formula  space group  functional  result
Pd3 W1  Fmmm, No. 69  r2SCAN  unit cell volume 236.3 Å³; number of formula units Z 4
Rb3Na2Hg9  Immm  r2SCAN  conventional cell volume 877.8 Å³; number of atoms in the cell 28; volume per atom 31.35 Å³
Al1 Bi1 Se2  C2/c, No. 15  r2SCAN  unit cell volume (16 atoms) 403.1 Å³; volume per atom 25.20 Å³
Br1 F2 K3  Immm, No. 71  r2SCAN+rVV10  unit-cell volume 294.9 Å³; number of formula units Z 2